First-principles data

Task: estimate the DFT-r2SCAN result for NiInCr₄S₈ [F4̄3m, no. 216].
Answer: maximum atomic magnetic moment μ_max 2.73 μB and spontaneous magnetization 0.00 T

Q: What does r2SCAN+rVV10 give for cubic scandium trialuminide (110) grown on tetragonal scandium vanadate (101)?
A: The shortest nearest-neighbor distance across the interface is 1.86 Å and the interface dipole is 0.08 eV.

Q: What does dielectric-dependent PBE0 give for a-Al₀.₅Ca₀.₅O₀.₇₆N₀.₃₃ on top of gallium nitride (remark: a learned potential made the glass)?
A: The calculated E_g of the dielectric is 4.352 eV.

Task: estimate the r2SCAN+rVV10 result for In₂SnGeTe₄ [P2/m, no. 10].
Answer: elastic constant C11 74.7 GPa, elastic constant C12 33.1 GPa, elastic constant C13 40.3 GPa, elastic constant C22 75.0 GPa, elastic constant C23 40.8 GPa and elastic constant C33 67.8 GPa

Q: What does r2SCAN-L give for an Al dopant on an In site (Al_In) (site 2 of 4) in In₄NAs₃ [P2₁, no. 4] (1 in 16) (remark: doubtful: it includes the strain energy of another functional's geometry)?
A: The ΔE_sub is -0.63 eV.

Task: estimate the r2SCAN+rVV10 result for Sb₂Te₃ [P3̄m1, no. 164] (at 300 K).
Answer: frequency at 50% cumulative lattice thermal conductivity 30 cm-1 and frequency at 90% cumulative lattice thermal conductivity 100 cm-1

Task: estimate the DFT-r2SCAN result for SrGa₂B₂O₇ [Cmcm, no. 63].
Answer: maximum polar LO phonon wavenumber 1449 cm-1

Q: What does DFT-r2SCAN give for Sc₂Pt₄GaGe [Amm2, no. 38]?
A: The mean net atomic charge of Sc from Bader analysis is 1.71 e, the mean net atomic charge of Pt from Bader analysis is -1.06 e, the mean net atomic charge of Ga from Bader analysis is 0.50 e and the mean net atomic charge of Ge from Bader analysis is 0.33 e.

Task: estimate the DFT-HSE06 result for Th2S3-type Ti₂O₃.
Answer: electronic dielectric constant 10.9, RI 3.29, birefringence 0.994, R (below E_g) 0.285 and electronic part of the polarisability (α_el) 8.45 Å³ per formula unit
Experimentally, Ti2O3 (R-3c) has an electronic permittivity of 31.2 (in the basal plane, IR reflectance oscillator fit).

Task: estimate the DFT-r2SCAN result for SrN2 [I4/mmm].
Answer: imaginary part of the interband dielectric function at 3 eV 0.83 and imaginary part of the interband dielectric function at 5 eV 1.2

Task: estimate the DFT-r2SCAN result for RbPb₂BiO₄ [C2, no. 5].
Answer: formation enthalpy -1.32 eV/atom

Task: estimate the r2SCAN+rVV10 result for an antimony(0001) coating on magnesium silicon nitride (100).
Answer: metal–substrate distance 2.26 Å